Simulation summary

Task: estimate the PET-OMAD-S (machine-learned potential) result for B31 NiSi.
Answer: volume of the conventional unit cell 94.61 Å³, number of atoms in the cell 8 and volume per atom 11.83 Å³

Q: What does LDA give for Suzuki-type Cl8FeLi6?
A: The volume of the conventional unit cell is 981.5 Å³, the number of atoms in the cell is 60 and the volume per atom is 16.36 Å³.

Task: estimate the r²SCAN result for CaMn2S6Sn [C2/m].
Answer: volume of the conventional unit cell 450.6 Å³ and number of formula units Z 2

Q: What does SevenNet-0+D3(BJ) (machine-learned potential) give for CdF2N2 [C2/m]?
A: The volume of the conventional unit cell (Z = 2) is 165.8 Å³ and the volume per atom is 16.58 Å³.

Q: What does PBEsol give for AgPtRu2 [Pmmm]?
A: The volume of the conventional unit cell (Z = 1) is 58.11 Å³.

Task: estimate the HSE06 result for Zr6GaP2 [P-62m].
Answer: volume of the conventional unit cell 172.5 Å³ and number of atoms in the cell 9

Q: What does PET-OMat-S (machine-learned potential) give for Al2Li [Fm-3m]?
A: The volume of the conventional unit cell is 211.6 Å³ and the number of formula units Z is 4.

Q: What does PBE+D3(BJ) give for S2Ti [P-3m1]?
A: The volume of the conventional unit cell (3 atoms) is 53.79 Å³.

Task: estimate the MACE-MPA-0 (machine-learned potential) result for AlTi [Amm2].
Answer: volume of the conventional unit cell (12 atoms) 196.6 Å³

Task: estimate the BLYP result for CaP2Zr [R-3m].
Answer: volume of the conventional unit cell (hexagonal axes) 267.3 Å³, number of atoms in the cell 12 and volume per atom 22.27 Å³

Q: What does r2SCAN+rVV10 give for C2CuLa [Amm2]?
A: The volume of the conventional unit cell is 115.0 Å³ and the number of atoms in the cell is 8.

Q: What does PBE+D3(BJ) give for CdClS [P2_1/m]?
A: The volume of the conventional unit cell is 133.9 Å³ and the number of atoms in the cell is 6.

Q: What does r2SCAN+rVV10 give for KZnAuCl4 [C2]?
A: The volume of the conventional unit cell (Z = 2) is 372.4 Å³ and the volume per atom is 26.60 Å³.

Q: What does r2SCAN+rVV10 give for Ga2GeMnN4 [I-42m]?
A: The volume of the conventional unit cell (Z = 2) is 185.0 Å³ and the volume per atom is 11.56 Å³.

Task: estimate the r²SCAN result for AlZn2Zr [P4/mmm].
Answer: volume of the conventional unit cell 66.08 Å³ and number of formula units Z 1

Task: estimate the r²SCAN result for WC-type NNb [P-6m2].
Answer: volume of the conventional unit cell 22.17 Å³ and number of formula units Z 1